Ti2SiC MAX phase / PET-OMAD-S (machine-learned potential) / conventional cell volume 100.6 Å³ / number of formula units Z 2
mercuric selenide (HgSe) [Pa-3, no. 205] / r2SCAN+rVV10 / cell volume 416.2 Å³ / number of formula units Z 8